First-principles data

Compound; Symmetry; Method; Remark; Magnetic moment [μB/formula unit]
Sr₂Fe₂Ni₅F₁₈ (strontium iron nickel fluoride); P1̄; PBE+U; another spin order may be lower; 5.99
Mg2NiH4; Fddd; r2SCAN; -; 0.00